Simulation summary

β-Si3N4 [P63/m], Si on N's site next to interstitial H
functional: PBE0
binding energy (positive if they attract) (Si_N(+1) + H_i(+1) → Si_N–H_i(+2)): -0.67 eV
binding energy (positive if they attract) (Si_N(-1) + H_i(+1) → Si_N–H_i(0)): 2.26 eV
binding energy (positive if they attract) (Si_N(-1) + H_i(-1) → Si_N–H_i(-2)): -0.07 eV

amorphous Zr34La31Mg24Hf11 oxynitride with 12% N
functional: r2SCAN+rVV10
remark: a learned potential made the glass
Cahill-Pohl minimum thermal conductivity at 300 K: 0.92 W/(m K)
Cahill-Pohl minimum thermal conductivity at high temperature: 1.0 W/(m K)
longitudinal speed of sound: 5.26 km/s
transverse speed of sound: 2.73 km/s